DFT results

At the r2SCAN, harmonic level, the zirconium niobium nitride ZrNb$_2$N (P4/nmm) shows a top of the phonon spectrum by r2SCAN of 534 cm⁻¹, a mean phonon frequency by r2SCAN of 245 cm⁻¹, a zero-point energy by r2SCAN of 45.6 meV per atom and a vibrational entropy at 298 K by r2SCAN of 105.6 J/(mol K).
According to r2SCAN+rVV10, harmonic, the barium tin antimonide BaSnSb$_2$ (I4/mcm) has a top of the phonon spectrum by r2SCAN of 177 cm⁻¹, a vibrational entropy at 298 K by r2SCAN of 186.4 J/(mol K), a most imaginary phonon (negative, or 0 if there is none) by r2SCAN of 0 cm⁻¹, a root-mean-square displacement of Sn along one axis at 0 K by r2SCAN of 0.0409 Å, a mean frequency of Sn's vibrations by r2SCAN of 116 cm⁻¹ and a mean force constant of Sn by r2SCAN of 113 N/m.
According to r2SCAN+rVV10, harmonic, Mg6Be24Se25S5 (Pm) has a top of the phonon spectrum by r2SCAN of 628 cm⁻¹, a vibrational entropy at 298 K by r2SCAN of 1344 J/(mol K), a most imaginary phonon (negative, or 0 if there is none) by r2SCAN of 0 cm⁻¹, a mean frequency of Mg's vibrations by r2SCAN of 233 cm⁻¹ and a mean force constant of Mg by r2SCAN with dispersion forces of 86 N/m.
At the r2SCAN+rVV10, harmonic level, the thallium barium silver telluride TlBaAg$_2$Te$_4$ (I4mm) shows a top of the phonon spectrum by r2SCAN of 133 cm⁻¹, a vibrational entropy at 298 K by r2SCAN of 424.0 J/(mol K), a most imaginary phonon (negative, or 0 if there is none) by r2SCAN of 0 cm⁻¹, a root-mean-square displacement of Te along one axis at 0 K by r2SCAN of 0.0434 Å, a mean frequency of Te's vibrations by r2SCAN of 88 cm⁻¹ and a mean force constant of Te by r2SCAN of 66 N/m.
At the r2SCAN+rVV10, harmonic level, Be2 Ge1 Hf4 Si1 Te2 (Pmm2) shows a top of the phonon spectrum by r2SCAN of 627 cm⁻¹, a vibrational entropy at 298 K by r2SCAN of 299 J/(mol K), a most imaginary phonon (negative, or 0 if there is none) by r2SCAN of 0 cm⁻¹, a root-mean-square displacement of Ge along one axis at 0 K by r2SCAN of 0.035 Å, a mean frequency of Ge's vibrations by r2SCAN of 219 cm⁻¹ and a mean force constant of Ge by r2SCAN of 226 N/m.